Calculations on ZrPt<sub>2</sub>Zn (space group Pmmn) with r2SCAN yield an elastic constant (C11) of 297 GPa, an elastic constant (C12) of 98.7 GPa, an elastic constant (C13) of 174 GPa, an elastic constant (C22) of 355 GPa, an elastic constant (C23) of 119 GPa and an elastic constant (C33) of 279 GPa.